DFT results

SevenNet-0 (machine-learned potential) run on orthorhombic Ir3CuZn4 (Pmmm) finished: unit cell volume (8 atoms) = 110.9 Å³
r²SCAN run on beta-tin Si (I41/amd) finished: volume of the conventional unit cell (4 atoms) = 61.04 Å³, volume per atom = 15.26 Å³
Stillinger-Weber (force field) run on hexagonal CdZnSe2 (P63mc) finished: unit cell volume = 200.6 Å³, number of formula units Z = 2, volume per atom = 25.08 Å³
r2SCAN+rVV10 run on HAlO2 (Pmn21) finished: unit cell volume (Z = 2) = 55.69 Å³, volume per atom = 6.961 Å³
SevenNet-l3i5 (machine-learned potential) run on hexagonal V3AlN2 (P63/mmc) finished: cell volume = 131.8 Å³, number of formula units Z = 2
MACE-MPA-0 (machine-learned potential) run on triclinic Mg3Mn2SnBr18 (P-1) finished: cell volume = 687.6 Å³, number of formula units Z = 1
LDA run on 1T-PtSe2 (P-3m1) finished: unit cell volume (Z = 1) = 58.01 Å³, volume per atom = 19.34 Å³
BEEF-vdW run on MgTi2CSn (P4/mmm) finished: volume of the unit cell = 79.37 Å³, number of formula units Z = 1
PET-OMAD-S (machine-learned potential) run on orthorhombic RbLiBr2 (Immm) finished: unit cell volume = 489.3 Å³, number of formula units Z = 4
PBEsol+D3(BJ) run on NaLiZnGeSe4 (Pc) finished: unit cell volume = 387.0 Å³, number of atoms in the cell = 16
rVV10 run on tetragonal Ba2TlSbO6 (I4/m) finished: cell volume = 312.4 Å³, number of atoms in the cell = 20
r²SCAN run on tetragonal VRh3Ga2 (P4/mmm) finished: unit-cell volume = 80.95 Å³, number of atoms in the cell = 6